First-principles data

Crystal & Symmetry & Method & Result \\
\hline
ordered Ag$_{2}$ZnSiSe$_{0.5}$S$_{0.5}$Te$_{3}$ & P1, triclinic & GGA-PBEsol & formation energy from the elements -0.17 eV atom⁻¹ \\
YIr2CuB & P4/mmm & r²SCAN & R at λ = 450 nm 48 %; R at λ = 550 nm 49 %; R at λ = 633 nm 48 %; R at λ = 650 nm 48 % \\